DFT results

strontium hexaboride (SrB6) in Pm-3m
functional: BLYP
unit cell volume (7 atoms): 75.18 Å³
volume per atom: 10.74 Å³

Ga3Al2P2Sb3 in R3m
functional: SevenNet-0 (machine-learned potential)
unit cell volume (hexagonal axes): 770.1 Å³
number of atoms in the cell: 30
volume per atom: 25.67 Å³

BaCuCoAs2 in I-4m2
functional: MACE-MPA-0 (machine-learned potential)
unit cell volume (10 atoms): 209.1 Å³

CsAuZnSe2 in Cmme
functional: HSE
unit cell volume (Z = 4): 601.8 Å³

Mg2Zn3S3Te2 in R3m
functional: r²SCAN
unit cell volume (hexagonal axes): 732.7 Å³
number of formula units Z: 3

PrNi2 in Fd-3m
functional: r²SCAN
unit cell volume: 389.3 Å³
number of atoms in the cell: 24

Y2Ag3 in I4/mmm
functional: GGA-PBEsol
unit cell volume (10 atoms): 215.5 Å³

HfMnSn2 in Pbam
functional: r²SCAN
unit cell volume: 964.8 Å³
number of atoms in the cell: 48

ordered In0.5Ga0.5Te in P4/mmm
functional: GGA-PBE
unit cell volume: 114.8 Å³
number of atoms in the cell: 4

NiCu2Al in P4/mmm
functional: PET-OMat-S (machine-learned potential)
unit cell volume: 47.72 Å³
number of formula units Z: 1
volume per atom: 11.93 Å³

TaV3CN in Imm2
functional: PET-OMAD-S (machine-learned potential)
unit cell volume: 138.6 Å³
number of formula units Z: 2

LaPtIn2 in Cmcm
functional: r²SCAN
unit cell volume (Z = 4): 399.0 Å³